Calculated properties

## tetragonal Mn-Co-Zn compound Mn2CoZn [P4mm]
r2SCAN meta-GGA results
remark: without LO-TO splitting
highest zone-center phonon frequency: 255 cm⁻¹